{"formula": "AlPd6Ta", "sg": "P4/mmm", "xc": "EAM (force field)", "lowest optical phonon at the zone centre (negative if imaginary) [cm⁻¹]": 84.85}